Calculated properties

Q: What does PBEsol, with HSE06's band energies give for Al5As3Se3 [Cm, No. 8] (carriers: both)?
A: The τ_m (holes) is 5 fs, the p-type Seebeck coefficient magnitude predicted by that model for 10¹⁸ carriers/cm³ is 550 uV/K, the density of states effective mass m*_d of holes from HSE06 bands is 2.78 m₀ and the ambipolar charge-carrier mobility (μ_amb) is 17.9 cm²/Vs.

Q: What does PBEsol, with HSE06's band energies give for zinc-blende gallium phosphide [F-43m, No. 216]?
A: The τ_m (holes) is 78 fs, the μ_h (best axis, full matrix elements) is 290 cm²/Vs, the p-type Seebeck coefficient magnitude predicted by that model for 10¹⁸ carriers/cm³ is 430 uV/K, the density of states effective mass m*_d of holes from HSE06 bands is 0.86 m₀, the weighted electron mobility μ(m*_DOS/m_e)^(3/2) is 510 cm²/Vs and the weighted hole mobility μ(m*_DOS/m_e)^(3/2) is 230 cm²/Vs.